Computed values

Formula & Symmetry & Case & Functional & Remark & Result \\
\hline
Sc$_{2}$FeRu$_{3}$ & R$\bar{3}$m & - & r²SCAN with spin–orbit coupling & - & μ₀M_spin 0.27 T \\
FeNb$_{3}$S$_{6}$ & P6$_{3}$22 & (0001) surface, terminated by 3 S over 3 Nb and, on the other side, terminated by Fe over 3 S & r²SCAN & - & avg. surface energy γ$_{s}$ 0.69 J/m2; mean tensile surface stress averaged over in-plane directions -0.3 N/m \\
Fe (iron) & R$\bar{3}$m & - & r²SCAN & - & d$_{NN}$(Fe–Fe) 2.54 Å \\
Pb$_{7}$Sn$_{8}$NbTe$_{16}$ & Cm & (20$\bar{1}$) surface & r²SCAN & - & surface energy per unit area 0.23 J/m2 \\
Ti2V3Cr & R-3m & - & MACE-MPA-0 (machine-learned potential) & doubtful: it relaxed to a cell whose proportions differ from the given one's by over 8% & G$_{VRH}$ 56.75 GPa; Young's modulus (Voigt–Reuss–Hill average) 151.1 GPa; elastic stiffness constant C$_{11}$ 211.8 GPa; elastic stiffness constant C$_{12}$ 100.3 GPa; elastic stiffness constant C$_{13}$ 120.9 GPa; elastic stiffness constant C$_{33}$ 247.4 GPa \\
La2Cu3InSn4 & P-4m2 & - & r²SCAN & - & worst-axis resistivity scaling figure of merit ρ$_{0}$ × λ 112 ×10⁻¹⁶ Ω m² \\
CH$_{2}$ClF (chlorofluoromethane) & P2$_{1}$ & (10$\bar{1}$) surface & r²SCAN+rVV10 & - & surface energy per unit area 0.12 J/m2 \\
Cs$_{2}$Zr(BO$_{3}$)$_{2}$ & R$\bar{3}$m & - & r²SCAN+rVV10 & - & Pugh's ratio B/G 1.56; compressional wave velocity 4.86 km/s; S-wave velocity V$_{S}$ 2.86 km/s; average sound velocity 3.16 km/s; T$_{Debye}$ 379 K; κ$_{min}$ 0.95 W/m·K \\